DFT results

In<sub>2</sub>Se [C2/m] / r2SCAN+rVV10 / energy above hull (E<sub>hull</sub>): 55 meV/atom / atomisation energy per atom: 3.05 eV atom⁻¹ / DOS at the Fermi level: 0.28 per eV per atom / bare linear specific-heat coefficient γ<sub>b</sub>: 1.95 mJ/(mol K²) / calculated density: 6.38 g cm⁻³; vs measured: In2Se (phase not stated): density 6.17 g/cm³